{"compound": "tetragonal ZnMgO₂", "space_group": "I4̄2d, tetragonal", "method": "DFT-PBE", "cell volume [Å³]": 196.4, "number of atoms in the cell": 16, "volume per atom [Å³]": 12.27}
{"compound": "LaSnO", "space_group": "P4/nmm", "method": "HISS+SOC", "unit cell volume (6 atoms) [Å³]": 139.4, "volume per atom [Å³]": 23.24}
{"compound": "Zr4Rh7Ge6", "space_group": "Im-3m", "method": "DFT (r2SCAN)", "unit cell volume (Z = 2) [Å³]": 542.0}
{"compound": "hexagonal AlLuO₃", "space_group": "P6₃/mmc, hexagonal", "method": "DFT-PBEsol", "unit cell volume (Z = 2) [Å³]": 113.0}
{"compound": "rhombohedral CaSiB₂O₆", "space_group": "R3̄, rhombohedral", "method": "hybrid DFT (HSE06)", "volume of the conventional unit cell (hexagonal axes) [Å³]": 283.2, "number of atoms in the cell": 30}
{"compound": "monoclinic TiHfSe₂Te₂", "space_group": "P2/m, monoclinic", "method": "r2SCAN+D3(BJ)", "unit cell volume [Å³]": 159.1, "number of formula units Z": 1, "volume per atom [Å³]": 26.52}
{"compound": "Ba4N2HBr", "space_group": "R-3m", "method": "DFT-PBEsol", "unit cell volume (hexagonal axes) [Å³]": 613.4, "number of atoms in the cell": 24}
{"compound": "trigonal PtSn₄Se₁₀", "space_group": "P3̄m1, trigonal", "method": "r2SCAN+rVV10", "volume of the conventional unit cell (Z = 1) [Å³]": 379.9}
{"compound": "tetragonal AgNiCr₂", "space_group": "P4/mmm, tetragonal", "method": "DFT-PBEsol", "unit-cell volume [Å³]": 50.96, "number of atoms in the cell": 4}
{"compound": "orthorhombic Sn₃SiO₈", "space_group": "Pmm2, orthorhombic", "method": "rigid-ion Morse (force field)", "cell volume [Å³]": 265.4, "number of formula units Z": 2}
{"compound": "PuPt2", "space_group": "Fd-3m", "method": "SevenNet-0 (machine-learned potential)", "volume of the conventional unit cell (Z = 8) [Å³]": 449.5, "volume per atom [Å³]": 18.73}
{"compound": "KTP-type KTiO₅As", "method": "DFT-PBEsol", "unit-cell volume [Å³]": 931.8, "number of formula units Z": 8, "volume per atom [Å³]": 14.56}
{"compound": "Ti3VCN", "space_group": "Imm2", "method": "hybrid DFT (HSE06)", "unit-cell volume [Å³]": 146.3, "number of atoms in the cell": 12}
{"compound": "ZrTa2C3", "space_group": "I4/mmm", "method": "DFT-PBEsol", "cell volume V [Å³]": 137.5, "number of formula units Z": 2}
{"compound": "monoclinic Zr₂Er₂O₇", "space_group": "C2/m, monoclinic", "method": "DFT-PBEsol", "unit-cell volume [Å³]": 351.0, "number of formula units Z": 2, "volume per atom [Å³]": 15.95}
{"compound": "cubic Mg₂Ge", "method": "DFT-PBEsol", "conventional cell volume [Å³]": 257.2, "number of atoms in the cell": 12}